Simulation summary

VGa [P2_1/m, #11] was studied in HSE06 hybrid DFT, where its volume of the unit cell (Z = 2) equals 55.28 Å³.

Sr2YScAg4Zn4 [C2/m] was studied in HISS, where its volume of the conventional unit cell (Z = 2) equals 565.8 Å³.

LaCuOS [P4/nmm] was studied in WC, where its unit cell volume equals 131.2 Å³ and its number of formula units Z equals 2.

Within r2SCAN meta-GGA, ScAl2V8(BO3)11 [R32, #155] is found to have a cell volume V (hexagonal axes, 165 atoms) of 1464 Å³ and a volume per atom of 8.870 Å³.